Computed values

DFT-LDA gives Au3Ge (Pmmn) a DOS within ~0.2 eV of E_F of 0.264 states/eV per atom. AK13 predicts that In6N2P3As (P3m1) has a calculated bandgap energy of 0.00 eV.